First-principles data

1. HfPtZr (Fmmm, orthorhombic): r²SCAN site moments (Hf) 0.12 μB, site moments (Zr) -0.08 μB